Task: estimate the r2SCAN+U result for KMnInF6 [No. 163].
Answer: Curie point 0.44 K, mean-field critical temperature 0.58 K, paramagnetic Curie temperature θp 0.58 K, spin-wave bandwidth 0.083 meV, spin-wave stiffness constant D 0.33 meV Å² and exchange constant A 0.00 pJ/m

Task: estimate the r2SCAN+U result for MnSnGeO6 [No. 102].
Answer: Curie point 18 K, mean-field critical temperature 28 K, paramagnetic Curie temperature θp 28 K, spin-wave bandwidth 12 meV, spin-wave stiffness constant D 9.3 meV Å² and exchange constant A 0.12 pJ/m

Experimentally, La2Mn2O7 (monoclinic) has a Curie temperature of 167 K and a Curie-Weiss temperature of 159 K.
Q: What does r2SCAN+U give for La2Mn2O7 [No. 227]?
A: The Curie point is 83 K, the mean-field critical temperature is 123 K, the paramagnetic Curie temperature θp is 123 K, the spin-wave bandwidth is 29 meV, the spin-wave stiffness constant D is 53 meV Å² and the exchange constant A is 0.94 pJ/m.

Q: What does r2SCAN+U give for MgCr3(SO4)6 [No. 146]?
A: The Curie point is 81 K, the mean-field critical temperature is 151 K, the paramagnetic Curie temperature θp is 120 K, the spin-wave bandwidth is 78 meV, the spin-wave stiffness constant D is 82 meV Å² and the exchange constant A is 0.62 pJ/m.